DFT results

compound & space group & system & method & remark & result \\
\hline
C7H4N2F2 & P-1 & - & r2SCAN+rVV10 & - & bulk modulus 14 GPa \\
K$_{2}$Tl$_{2}$Te$_{2}$S & No. 12 & - & r2SCAN+rVV10 & - & interband ε2 (0.5 eV) 13; interband ε2 (0.75 eV) 13; interband ε2 (1 eV) 18; interband ε2 (1.25 eV) 12; interband ε2 (1.5 eV) 7.0; interband ε2 (2 eV) 3.7 \\
Sr-Cu-Zn compound SrCuZn & No. 187 & - & DFT (r2SCAN) & - & states at the Fermi level 0.53 per eV per atom \\
Mg3(AsO4)2 & I-4 & - & DFT (r2SCAN) & - & mean Bader charge (Mg) 1.78 e; mean Bader charge (As) 2.84 e; mean Bader charge (O) -1.38 e \\
niobium telluride (Nb$_{3}$Te$_{4}$) & No. 176 & substitutional Zr on the Nb site, 1 of 12 replaced & DFT-PBEsol & - & density of states within about 0.4 eV of the Fermi level 0.440 states/eV per atom \\
La-Ag-Zn compound LaAg$_{2}$Zn$_{2}$ & No. 139 & - & DFT (r2SCAN) & - & resistivity times mean free path along worst axis 17.1 ×10⁻¹⁶ Ω m² \\
Ba5Ru2O9Cl2 & P63/mmc & - & DFT (r2SCAN) & - & mean spins with what they induce (Ru) 2.9 μB \\
Mo-Cr-Ir compound MoCrIr$_{2}$ & No. 123 & - & DFT (r2SCAN) & - & mean Bader basin volume (Mo) 12.3 Å³; mean Bader basin volume (Cr) 9.8 Å³; mean Bader basin volume (Ir) 17.4 Å³ \\
tantalum vanadium fluoride (Ta$_{2}$VF$_{12}$) & No. 2 & - & r2SCAN+U+rVV10 & - & electron mass (at 13° from c) 9.1 m_e; electron mass (at 14° from a) 30 m_e; electron mass (at 6° from the normal to the ac plane) 32 m_e \\
ordered Na$_{1.5}$Li$_{0.5}$Mg$_{2}$AlP$_{3}$O$_{12}$ & No. 5 & - & DFT (r2SCAN) & without LO-TO splitting & highest zone-center phonon 1177 cm-1 \\
Ta-Al compound TaAl$_{2}$ & No. 65 & - & BLYP & without LO-TO splitting & highest zone-center phonon 332 cm-1 \\
ordered AlSb$_{0.5}$P$_{0.5}$ & No. 115 & - & DFT (r2SCAN) & - & density 3.48 g/cm³; energy above competing phases 77 meV/atom; cohesive energy 3.71 eV/atom \\
Nb3Ga2C & P4132 & - & DFT (r2SCAN) & - & interband ε2 (3 eV) 18; interband ε2 (5 eV) 14 \\
CdZnTe2 & Amm2 & - & r2SCAN+D3(BJ) & - & density of states within about 0.2 eV of the Fermi level 0.232 states/eV per atom; mean Fermi velocity 5.521 10⁵ m/s \\
magnesium ruthenium phosphide (MgRuP) & No. 62 & - & DFT (r2SCAN) & - & colour CIELAB (L*) 71; colour CIELAB (a*) 3; colour CIELAB (b*) -2; colour CIELAB (C*) 3 \\
Ca-Au-Bi compound Ca$_{2}$Au$_{9}$Bi & No. 166 & - & DFT (r2SCAN) & - & quadrupole coupling size (Bi) 530 MHz; highest NQR line (Bi) 88.3 MHz \\